r2SCAN with HSE06 band edges gives a largely disordered RhTi/amorphous HfO2 gate stack, interfacial oxygen 2 nm⁻² (remark: a learned potential made the glass; doubtful) a p-SBH of 3.954 eV.

r2SCAN+rVV10 gives LaPtSi (Fdd2) an atomic volume of 22.0 Å³ per atom.